Formula & Space group & Method & Conventional cell volume (2 atoms) [Å³] & Volume per atom [Å³] \\
\hline
hcp Gd & P6$_3$/mmc & RPBE & 70.76 & 35.38 \\